At the r2SCAN+rVV10 level, C₁₄H₁₁N₃O₂ in No. 2 shows an electrons per atom (filled shells, N 2p) of 2.9 and a band centre from the valence band top (filled shells, N 2p) of -5.37 eV. According to DFT-r2SCAN, AgGa₂ in No. 164 has an electrons per atom (filled shells, Ag 4d) of 9.7, a band centre from the Fermi level (filled shells, Ag 4d) of -5.41 eV, an electrons per atom (filled shells, Ga 4s) of 1.2, a band centre from the Fermi level (filled shells, Ga 4s) of -5.82 eV, an electrons per atom (filled shells, Ga 4p) of 2.0 and a band centre from the Fermi level (filled shells, Ga 4p) of -4.13 eV.